First-principles data

We ran r2SCAN+U ΔSCF, scaled to measurement on β-KSiH3 in Pnma, no. 62 and found that its estimated E_abs (Eu²⁺, lowest 4f→5d) is 2.81 eV.

When monoclinic ThBaNaF7 in P2_1/m, no. 11 is calculated with r2SCAN+U ΔSCF, scaled to measurement, the estimated E_abs (Eu²⁺, lowest 4f→5d) is 3.36 eV.